DFT results

Compound; Symmetry; Case; Functional; Result
BaPbPdSn2; I4mm; -; DFT (r2SCAN); states at Fermi level with spin-orbit coupling 0.34 per eV per atom
Ga3S4; P1; -; r2SCAN+rVV10; "density 3.61 g/cm³; energy above competing phases 67 meV/atom; cohesive energy 3.79 eV/atom"
As2K3O6Y; P-3m1; -; DFT (r2SCAN); "field gradient Vzz (Y) -0.35 ×10²¹ V/m²; field gradient's asymmetry (Y) 0.00; field gradient Vzz (As) -24.5 ×10²¹ V/m²; field gradient's asymmetry (As) 0.00; quadrupole coupling size (As) 185 MHz; highest NQR line (As) 92.3 MHz"
Ca2Mg(PO4)2·2H2O; P-1; at 300 K; DFT (r2SCAN); "lattice thermal conductivity 4.0 W/(m K); isotopically pure lattice thermal conductivity 4.0 W/(m K); lattice thermal conductivity in 100 nm grains 3.3 W/(m K); lattice thermal diffusivity 1.6 mm²/s; isochoric heat capacity 2.47 MJ/(m³ K); heat capacity weighted anharmonic linewidth percent of frequency 2.3"
Rh14IrCu; Amm2; -; DFT (r2SCAN); volume 13.7 Å³ per atom
Ni2Se3Sn; R-3m; -; r2SCAN+rVV10; "electrons per atom (filled shells, Ni 3d) 8.7; band centre from the Fermi level (filled shells, Ni 3d) -2.64 eV; electrons per atom (filled shells, Sn 5s) 1.9; band centre from the Fermi level (filled shells, Sn 5s) -7.03 eV; electrons per atom (filled shells, Sn 5p) 2.0; electrons per atom (filled shells, Se 4p) 4.4"
BiFeO6Pt; P-31c; at 300 K; r2SCAN+U; "cubic forces at classical thermal displacements percent of harmonic 15; four phonon percent of heat carrying phonons scattering 3; tunnelling percent of conductivity 2"
Rh2IrPd; R-3m; -; DFT (r2SCAN); bulk modulus 272 GPa